DFT results

[TPSS] SrCuP in P-6m2: density of states within about 0.4 eV of the Fermi energy = 0.257 states/eV per atom
[DFT (r2SCAN)] delta-AuSn in P6_3/mmc, sodium substituting for tin, on 1 of 16 sublattice sites: density of states within about 0.4 eV of the Fermi energy = 0.326 states/eV per atom
[DFT-PBEsol] HfTi3CN2 in P1: density of states within about 0.4 eV of the Fermi energy = 0.348 states/eV per atom
[DFT (LDA)] CeFe2Al3 in P6/mmm: density of states within about 0.4 eV of the Fermi energy = 1.715 states/eV per atom, maximum site-projected spin moment = 1.260 Bohr magnetons
[MS-B86bl] Nb3Mo in Fm-3m, neutral vacant niobium site (next to 8 Nb), 32-atom supercell: density of states within about 0.4 eV of the Fermi energy = 1.073 states/eV per atom
[DFT-PBEsol] Zr2Pb2S7Se in Cm, P = 4 GPa: density of states within about 0.4 eV of the Fermi energy = 0.273 states/eV per atom
[hybrid DFT (HSE06)] CoIrAl2 in P4/mmm, 1 + 1 superlattice: density of states within about 0.4 eV of the Fermi energy = 0.222 states/eV per atom, degree of spin polarisation around E_F = -0.94 %, maximum site-projected spin moment = 1.162 Bohr magnetons
[DFT-PBEsol] La2Ag4ZnAl3 in C222, neutral lanthanum-on-aluminum antisite (5-fold site), 30-atom supercell: density of states within about 0.4 eV of the Fermi energy = 0.626 states/eV per atom